Calculated properties

formula & symmetry & method & remark & result \\
\hline
Ga7As6Sb & I-4m2 & DFT-PBEsol & - & arithmetic mean of the Voigt and Reuss shear moduli 40.68 GPa; aggregate Young's modulus Y (VRH) 101.2 GPa; elastic constant C$_{11}$ 127.8 GPa; elastic constant C$_{12}$ 23.05 GPa; elastic constant C$_{13}$ 47.07 GPa \\
triclinic In$_{5}$GaN$_{4}$As$_{2}$ & P1, No. 1 & PET-OMat-S (machine-learned potential) & - & arithmetic mean of the Voigt and Reuss shear moduli 35.72 GPa; aggregate Young's modulus Y (VRH) 94.46 GPa; maximum zone-centre phonon frequency ω$_{max}$ of the modelled cell 516.5 cm^-1; mixing enthalpy with respect to Imm2 In$_{3}$N$_{2}$As and Imm2 Ga$_{3}$N$_{2}$As 11.98 meV/atom; ν$_{VRH}$ 0.322; Vickers hardness (empirical model) 5.394 GPa \\
tetragonal YPt$_{3}$P & P4mm, No. 99 & PET-OMat-S (machine-learned potential) & - & arithmetic mean of the Voigt and Reuss shear moduli 59.18 GPa; aggregate Young's modulus Y (VRH) 158.0 GPa; elastic constant C$_{11}$ 214.2 GPa; elastic constant C$_{12}$ 114.0 GPa; elastic constant C$_{13}$ 130.8 GPa; elastic constant C$_{33}$ 269.0 GPa \\
trigonal Ta$_{3}$MoAl$_{2}$C$_{2}$ & P3m1, No. 156 & PET-OMAD-S (machine-learned potential) & - & arithmetic mean of the Voigt and Reuss shear moduli 118.4 GPa; aggregate Young's modulus Y (VRH) 293.0 GPa; elastic constant C$_{11}$ 321.6 GPa; elastic constant C$_{12}$ 94.97 GPa; elastic constant C$_{13}$ 129.3 GPa; elastic constant C$_{33}$ 325.1 GPa \\
orthorhombic La$_{3}$Al$_{4}$ & Immm, No. 71 & PET-MAD-S 1.6 (machine-learned potential) & doubtful: it relaxed to a cell whose proportions differ from the given one's by over 8% & arithmetic mean of the Voigt and Reuss shear moduli 20.97 GPa; aggregate Young's modulus Y (VRH) 54.47 GPa; maximum zone-centre phonon frequency ω$_{max}$ of the modelled cell 313.7 cm^-1; ν$_{VRH}$ 0.299; polycrystalline longitudinal sound velocity 3.985 km s⁻¹; aggregate shear-wave velocity V$_{S}$ 2.134 km s⁻¹ \\
monoclinic Ba$_{2}$SrAu$_{3}$O$_{6}$ & C2/m, No. 12 & SevenNet-0 (machine-learned potential) & - & arithmetic mean of the Voigt and Reuss shear moduli 10.04 GPa; aggregate Young's modulus Y (VRH) 28.19 GPa; maximum zone-centre phonon frequency ω$_{max}$ of the modelled cell 542.4 cm^-1; mixing enthalpy with respect to R$\bar{3}$m BaAuO$_{2}$ and R$\bar{3}$m SrAuO$_{2}$ -0.633 meV/atom; ν$_{VRH}$ 0.404; polycrystalline longitudinal sound velocity 3.135 km s⁻¹ \\
orthorhombic ferrous selenate (FeSeO$_{4}$) & Pmn2$_{1}$, No. 31 & SevenNet-l3i5 (machine-learned potential) & not the ground state & arithmetic mean of the Voigt and Reuss shear moduli 28.16 GPa; aggregate Young's modulus Y (VRH) 74.04 GPa; ν$_{VRH}$ 0.315; polycrystalline longitudinal sound velocity 4.917 km s⁻¹; aggregate shear-wave velocity V$_{S}$ 2.556 km s⁻¹; Debye temperature from elastic wave velocities 364.4 K \\
tetragonal HfNbCN & I4$_{1}$md, No. 109 & PET-MAD-S 1.6 (machine-learned potential) & - & arithmetic mean of the Voigt and Reuss shear moduli 152.4 GPa; aggregate Young's modulus Y (VRH) 374.6 GPa; elastic constant C$_{11}$ 547.3 GPa; elastic constant C$_{12}$ 89.93 GPa; elastic constant C$_{13}$ 76.02 GPa; elastic constant C$_{33}$ 498.9 GPa \\